{"compound": "CoSF", "space_group": "P2/m", "method": "r2SCAN shifted to the HSE06 gap", "long-wavelength refractive index": 2.54, "electronic dielectric constant": 6.46, "index of refraction at 589 nm": 2.83, "optical anisotropy Δn in the long-wavelength limit": 0.561, "optical birefringence at 589 nm": 0.822, "photon energy at which the direct absorption coefficient reaches 1 μm⁻¹ [eV]": 2.42}
{"compound": "HfZr5P6", "space_group": "C2/m", "method": "DFT (r2SCAN)", "N(EF) including spin-orbit coupling [per eV per atom]": 0.44, "atomization energy per atom with SOC [eV atom⁻¹]": 6.01}
{"compound": "NiAs-type platinum monobismuthide", "space_group": "P6_3/mmc", "system": "(0001) slab, top layer a half-occupied layer of Bi, then Pt", "method": "DFT (r2SCAN)", "γ_surf [J/m^2]": 1.01}
{"compound": "Hg3ZnSe2STe", "space_group": "Cm", "method": "Stillinger-Weber (force field)", "transverse sound velocity vt of the polycrystalline aggregate [km/s]": 1.682, "elastic-constant Debye temperature TD [K]": 186.7}
{"compound": "Al4SnO7", "space_group": "Pmn21", "system": "Sb on Sn's site, in the growth that favours it most", "method": "r2SCAN with HSE06 band edges", "remark": "further charges may be stable", "E_form at the VBM (q = +1) [eV]": -0.84, "E_form at the VBM (q = 0) [eV]": 2.25, "E_form at the VBM (q = -1) [eV]": 6.00}
{"compound": "Li3YAs2", "space_group": "P-3m1", "method": "DFT (r2SCAN)", "elastic-constant Debye temperature TD [K]": 439.0}
{"compound": "BiMgSbO6", "space_group": "P-421m", "method": "r2SCAN+rVV10", "average volume per atom [Å3/atom]": 11.8}
{"compound": "MoHf2S6", "space_group": "R-3", "method": "r2SCAN+rVV10", "average volume per atom [Å3/atom]": 21.1}
{"compound": "MgZr5Rh6", "space_group": "Immm", "method": "DFT (r2SCAN)", "ρ × λ (worst axis) [×10⁻¹⁶ Ω m²]": 18.0}
{"compound": "calcium magnesium nitride", "space_group": "P-3m1", "system": "gap: HSE06, wavelength: 405, thickness: 500", "method": "r2SCAN with independent particles and HSE06's gap, where absorption reaches 1 per μm", "photon energy at which the absorption coefficient reaches 1 μm⁻¹ [eV]": 3.31}
{"compound": "MgxZn1−xO (x = 0.375)/CdxZn1−xO (x = 0.0625) interface on a (0001) ZnO substrate", "method": "HSE06 + SOC", "conduction band offset of Cd0.0625Zn0.9375O with respect to Mg0.375Zn0.625O [eV]": -0.670, "calculated Eg(Mg0.375Zn0.625O) [eV]": 3.341, "calculated Eg(Cd0.0625Zn0.9375O) [eV]": 2.286}
{"compound": "SrMgP3O2N5", "space_group": "P2_1/c", "method": "DFT (r2SCAN)", "average on-site force constant of Sr [N/m]": 84, "average on-site force constant of Mg [N/m]": 160, "average on-site force constant of P [N/m]": 829, "average on-site force constant of O [N/m]": 308, "average on-site force constant of N [N/m]": 452}